YPd (Cmcm), -2.4% uniaxial strain along [010] by MACE-MPA-0 (machine-learned potential) (remark: without LO-TO splitting) → maximum zone-center phonon frequency (no LO-TO splitting) 156 cm-1
monoclinic FeCr3Hf2 (No. 12) by r2SCAN → logarithmic derivative of the magnetic moment with respect to volume 4.01, B 100 GPa
TaS2 (0001) (P63/mmc)/Nb3Au (100) (Pm-3n) interface by r2SCAN+rVV10 → work of separation 2.38 J/m^2, shortest distance across the interface 2.40 Å, work function of TaS2 minus that of Nb3Au 1.51 eV
triclinic AlAg2TeSe4 (No. 1) by r2SCAN+rVV10 → perceptual lightness L* 65, a* value -4, b* value -1, chroma (C*ab) 4
orthorhombic neptunium(III) iodide (No. 63) by r2SCAN+rVV10 → specific heat cv at 298 K 0.159 kJ/(kg K)
hexagonal Al5C3N (11-20) (No. 186), outermost layer Al5C3N, subsurface Al5C3N by r2SCAN → empty surface state depth below EC 0.19 eV, isotropic part of the surface stress tensor (positive for tension) 0.6 N/m
Cs2MgInSb2 (Ibam) by r2SCAN+rVV10 → mean atomic volume 37.5 A^3/atom
hexagonal Fe2B3 (No. 194) by r2SCAN → electron occupation of the 3d subshell per iron atom 6.9, barycentre of the filled part of the Fe 3d band referenced to the Fermi energy -2.71 eV, electron occupation of the 2p subshell per boron atom 2.4, barycentre of the filled part of the B 2p band referenced to the Fermi energy -5.19 eV
orthorhombic ZrLa2S5 (No. 62), hole transport by HSE06 with spin–orbit coupling → (S²σ/τ)_max at room temperature 4.5 ×10¹⁰ W/(m K² s), (S²σ/τ)_max at T = 600 K 13 ×10¹⁰ W/(m K² s), (S²σ/τ)_max at T = 900 K 22 ×10¹⁰ W/(m K² s)
tetragonal NiCo2Ti (No. 123) by r2SCAN (remark: doubtful) → formation enthalpy -0.29 eV per atom
a-Si0.81Y0.19OxNy (N/(N+O) = 0.34) by HSE06 (remark: a learned potential made the glass) → calculated gap with tail states 4.483 eV
hexagonal Cu2Ni3Y (No. 191) by r2SCAN (remark: without LO-TO splitting) → maximum zone-center phonon frequency (no LO-TO splitting) 312 cm-1
monoclinic MnPb2NaBr8 (No. 10) by r2SCAN+U+rVV10 → formation enthalpy -1.07 eV per atom
double perovskite InLiK2F6 by r2SCAN shifted to the HSE06 gap → RI (long-wavelength limit) 1.45, ε_inf 2.10, refractive index at 589 nm 1.45, Abbe's number 96, energy at which direct absorption first reaches 1 per micrometre 8.21 eV, calculated absorption onset relative to the band gap 0.34 eV
hexagonal Ga2CaP2 (No. 194), vacant gallium site, at the allowed chemical potentials that minimize its formation energy by r2SCAN with HSE06 band edges (remark: further charges may be stable) → formation energy with the Fermi level at midgap 1.19 eV
VWO2 (R-3m) by r2SCAN → near-Fermi-level density of states (DOS, window half-width ≈ 0.2 eV) 0.718 states/eV per atom, average band velocity magnitude at EF 3.248 10⁵ m/s
Zn2Sn2As3N (C2), Al on Sn's site, in equilibrium with the phases into which the crystal would decompose by r2SCAN with HSE06 band edges → formation energy with the Fermi level at midgap 2.27 eV
orthorhombic VCsN2 (110) (No. 71) by r2SCAN → VBM depth below vacuum 3.53 eV
La3Si2O8Cl (C2/c), at 600 K by r2SCAN → third- to second-order force ratio F3/F2 in percent at classical thermal displacements 20, four-phonon scattering as a percentage of all scattering of heat-carrying phonons 23, percent of lattice heat conduction due to interband phonon tunneling 51
trigonal CoSrO6Br (No. 149), -1% [0001] uniaxial strain by PBEsol (remark: doubtful) → low-frequency dielectric constant 13.2
monoclinic Pt2ZrNbS8 (No. 12) by r2SCAN+rVV10 → average nearest-neighbor distance at the 6-coordinate Zr site 2.556 Å
tetragonal AlPd6Mg (No. 123) by r2SCAN → shear modulus 39.1 GPa, tensile modulus 109 GPa, Poisson ratio 0.39, ρ 9.65 g/cm^3, B 161 GPa, elastic anisotropy index Aᵁ 4.3
orthorhombic Zr2HfN4 (No. 63), free carriers (electrons) by r2SCAN with spin–orbit coupling (remark: The undoped crystal's own electrons and holes change the coefficient by 10 μV/K or more up to 10¹⁸ per cm³ at 300 K, up to 10¹⁹ at 600 K and up to 10²⁰ at 900 K, and the second set's often at heavier doping and lower temperature too. Those values hang on the gap, and on giving electrons and holes the same relaxation time. r2SCAN usually makes a gap too narrow. HSE06 gives these bands a gap of 0.71 eV) → thermoelectric power at room temperature and a carrier density of 1e+18 cm⁻³ -424 μV/K, thermoelectric power at room temperature and a carrier density of 1e+19 cm⁻³ -244 μV/K, thermoelectric power at room temperature and a carrier density of 1e+20 cm⁻³ -93 μV/K, thermoelectric power at room temperature and a carrier density of 1e+21 cm⁻³ -25 μV/K
orthorhombic Zr5Hf3N2 (No. 72) by r2SCAN → real part of the dielectric function at 633 nm -4.2, ε2 at 633 nm 17